Calculated properties

1. Sc2Ru2C3 (space group C2/m): DFT (r2SCAN) absorption of a small sphere in water (400 to 700 nm) 16 μm²/μm³, absorption of a small sphere in water (700 to 1350 nm) 6.9 μm²/μm³
2. NbMn4Rh (space group F-43m): DFT (r2SCAN) absorption of a small sphere in water (400 to 700 nm) 10 μm²/μm³, absorption of a small sphere in water (700 to 1350 nm) 3.1 μm²/μm³
3. V₄ZnAl (space group P4/mmm): DFT (r2SCAN) absorption of a small sphere in water (400 to 700 nm) 10 μm²/μm³, absorption of a small sphere in water (700 to 1350 nm) 3.7 μm²/μm³
4. Ir (space group P4₂/mnm): DFT (r2SCAN) absorption of a small sphere in water (400 to 700 nm) 7.7 μm²/μm³, absorption of a small sphere in water (700 to 1350 nm) 1.8 μm²/μm³
5. Ba2AuGaN (space group P21/m): r2SCAN+rVV10 absorption of a small sphere in water (400 to 700 nm) 20 μm²/μm³, absorption of a small sphere in water (700 to 1350 nm) 12 μm²/μm³
6. CaLa2Ni2 (space group P4/mbm): DFT (r2SCAN) absorption of a small sphere in water (400 to 700 nm) 18 μm²/μm³, absorption of a small sphere in water (700 to 1350 nm) 5.5 μm²/μm³
7. LaSc₂Pd₄Al (space group R3̄m): DFT (r2SCAN) absorption of a small sphere in water (400 to 700 nm) 24 μm²/μm³, absorption of a small sphere in water (700 to 1350 nm) 4.4 μm²/μm³
8. TmNi₂Al₃ (space group P6/mmm): DFT (r2SCAN) absorption of a small sphere in water (400 to 700 nm) 20 μm²/μm³, absorption of a small sphere in water (700 to 1350 nm) 6.3 μm²/μm³
9. La₂Ag₃In₄Al (space group P4̄m2): DFT (r2SCAN) absorption of a small sphere in water (400 to 700 nm) 17 μm²/μm³, absorption of a small sphere in water (700 to 1350 nm) 6.3 μm²/μm³
10. HfPdGa₂ (space group Cmcm): DFT (r2SCAN) absorption of a small sphere in water (400 to 700 nm) 13 μm²/μm³, absorption of a small sphere in water (700 to 1350 nm) 4.5 μm²/μm³
11. La₃Ni₈Cu (space group R3m): DFT (r2SCAN) absorption of a small sphere in water (400 to 700 nm) 13 μm²/μm³, absorption of a small sphere in water (700 to 1350 nm) 3.9 μm²/μm³
12. Ni₂In₃ (space group P3̄m1): DFT (r2SCAN) absorption of a small sphere in water (400 to 700 nm) 15 μm²/μm³, absorption of a small sphere in water (700 to 1350 nm) 6.4 μm²/μm³
13. NiRhCu₂ (space group P4mm): DFT (r2SCAN) absorption of a small sphere in water (400 to 700 nm) 14 μm²/μm³, absorption of a small sphere in water (700 to 1350 nm) 2.8 μm²/μm³
14. Rb₆Au₂OF (space group R3̄m): r2SCAN+rVV10 absorption of a small sphere in water (400 to 700 nm) 5.3 μm²/μm³, absorption of a small sphere in water (700 to 1350 nm) 20 μm²/μm³
15. Rh₂CuB (space group Cmcm): DFT (r2SCAN) absorption of a small sphere in water (400 to 700 nm) 14 μm²/μm³, absorption of a small sphere in water (700 to 1350 nm) 5.8 μm²/μm³
16. YAg3Zn2 (space group P63/mmc): DFT (r2SCAN) absorption of a small sphere in water (400 to 700 nm) 28 μm²/μm³, absorption of a small sphere in water (700 to 1350 nm) 3.0 μm²/μm³
17. SrCdSi (space group P6₃/mmc): DFT (r2SCAN) absorption of a small sphere in water (400 to 700 nm) 18 μm²/μm³, absorption of a small sphere in water (700 to 1350 nm) 2.2 μm²/μm³
18. TaNiPd₂ (space group I4/mmm): DFT (r2SCAN) absorption of a small sphere in water (400 to 700 nm) 7.2 μm²/μm³, absorption of a small sphere in water (700 to 1350 nm) 3.3 μm²/μm³
19. Ni₅PdAl₆ (space group Cmmm): DFT (r2SCAN) absorption of a small sphere in water (400 to 700 nm) 20 μm²/μm³, absorption of a small sphere in water (700 to 1350 nm) 9.3 μm²/μm³
20. Hf6RhIn2 (space group P-62m): DFT (r2SCAN) absorption of a small sphere in water (400 to 700 nm) 16 μm²/μm³, absorption of a small sphere in water (700 to 1350 nm) 5.8 μm²/μm³
21. SrIrPtGe₂ (space group P4/nmm): DFT (r2SCAN) absorption of a small sphere in water (400 to 700 nm) 23 μm²/μm³, absorption of a small sphere in water (700 to 1350 nm) 5.2 μm²/μm³
22. BaMg₂Tl₂ (space group I4/mmm): DFT (r2SCAN) absorption of a small sphere in water (400 to 700 nm) 21 μm²/μm³, absorption of a small sphere in water (700 to 1350 nm) 5.7 μm²/μm³
23. FeCo2InC (space group P4/mmm): DFT (r2SCAN) absorption of a small sphere in water (400 to 700 nm) 17 μm²/μm³, absorption of a small sphere in water (700 to 1350 nm) 5.4 μm²/μm³
24. Ca₃YSe₄ (space group Cmmm): r2SCAN+rVV10 absorption of a small sphere in water (400 to 700 nm) 2.2 μm²/μm³, absorption of a small sphere in water (700 to 1350 nm) 24 μm²/μm³